Simulation summary

Within WC, ZrNiCuAl (F-43m) is found to have a unit cell volume (Z = 4) of 229.0 Å³.
Ag8SnSe6 (Pmn21) was studied in SCAN (remark: it relaxed far from the starting structure), where its unit cell volume equals 690.6 Å³ and its number of atoms in the cell equals 30.
orthorhombic Cs2MgCdSbAs (I212121, orthorhombic) was studied in PET-OMat-S (machine-learned potential), where its unit cell volume equals 851.0 Å³ and its number of formula units Z equals 4.
Within BLYP, tetragonal PdNiSn4 (P4/mmm, tetragonal) is found to have a unit cell volume of 144.6 Å³ and a number of formula units Z of 1.